Simulation summary

When tetragonal TiAuGa₂ (P4/mmm) (on the lattice of TiAuAl2) is calculated with MACE-MPA-0 (machine-learned potential), the lowest optical phonon frequency at Γ (imaginary shown as negative) is 83.87 cm⁻¹.

When chalcopyrite-type zinc tin antimonide (-1% uniaxial strain along [110]) is calculated with PET-MAD-S 1.6+D3(BJ) (machine-learned potential), the lowest optical phonon frequency at Γ (imaginary shown as negative) is 55.46 cm⁻¹.

When BaIrGa2 (R-3m) is calculated with PET-OMat-S (machine-learned potential), the lowest optical phonon frequency at Γ (imaginary shown as negative) is 63.65 cm⁻¹.

When trigonal InGaAlN₃ (P3m1) (-2% biaxial strain in the (11-20) plane) is calculated with r2SCAN meta-GGA, the lowest optical phonon frequency at Γ (imaginary shown as negative) is 91.79 cm⁻¹, the orientation-averaged phonon thermal conductivity at 300 K is 69.64 W m-1 K-1, the lattice contribution to the thermal conductivity normal to the c axis at 300 K is 83.97 W m-1 K-1, the c-axis component of the lattice thermal conductivity tensor at 300 K is 40.99 W m-1 K-1 and the lattice thermal conductivity (κ_xx + κ_yy + κ_zz)/3 at 300 K with one isotope per element is 71.64 W m-1 K-1.

We ran HSE06 hybrid DFT on tetragonal SrPtSn₂Si (I4mm) (on the lattice of BaPtSn2Si) and found that its lowest optical phonon frequency at Γ (imaginary shown as negative) is 79.93 cm⁻¹.

In the lab, unstrained BeO (P63mc) shows an electronic permittivity of 2.9 (from n squared). In the lab, unstrained BeO (bromellite (wurtzite type), P63mc) shows a refractive index of 1.719 (at 589 nm). When wurtzite BeO (P63mc) (+2% biaxial strain in the (10-10) plane, other dimensions held) is calculated with r2SCAN meta-GGA, the lowest optical phonon frequency at Γ (imaginary shown as negative) is 333.4 cm⁻¹, the average electronic part of the relative permittivity is 2.958 and the polarization-averaged long-wavelength refractive index is 1.720.

We ran r2SCAN meta-GGA on AlSb (F-43m) (+2.25% shear strain between [110] and [001]) and found that its lowest optical phonon frequency at Γ (imaginary shown as negative) is 311.3 cm⁻¹.

When rhombohedral strontium fluorotitanate (SrTiF₆) (R3̄m) (-1.5% biaxial strain in the (0001) plane) is calculated with SOGGA, the lowest optical phonon frequency at Γ (imaginary shown as negative) is -59.09 cm⁻¹, the average electronic part of the relative permittivity is 2.720, the polarization-averaged long-wavelength refractive index is 1.649 and the linear birefringence (e-ray index minus o-ray index) is 0.041.

When CdMg3O4 (R-3m) is calculated with r2SCAN meta-GGA, the lowest optical phonon frequency at Γ (imaginary shown as negative) is 112.4 cm⁻¹, the average electronic part of the relative permittivity is 3.582, the polarization-averaged long-wavelength refractive index is 1.893 and the linear birefringence (e-ray index minus o-ray index) is 0.007.

When CuAgCdSnS2Te2 (C2) is calculated with PET-OMat-S (machine-learned potential), the lowest optical phonon frequency at Γ (imaginary shown as negative) is 35.54 cm⁻¹.

When BaLu2O3 (P-3m1) is calculated with r2SCAN meta-GGA, the lowest optical phonon frequency at Γ (imaginary shown as negative) is 69.68 cm⁻¹.

We ran DFT (PBEsol) on BaZnO2 (R-3m) (at 2 GPa) and found that its lowest optical phonon frequency at Γ (imaginary shown as negative) is 105.1 cm⁻¹, its orientation-averaged phonon thermal conductivity at 300 K is 7.352 W m-1 K-1, its lattice contribution to the thermal conductivity normal to the c axis at 300 K is 6.400 W m-1 K-1, its c-axis component of the lattice thermal conductivity tensor at 300 K is 9.258 W m-1 K-1 and its lattice thermal conductivity (κ_xx + κ_yy + κ_zz)/3 at 300 K with one isotope per element is 7.412 W m-1 K-1.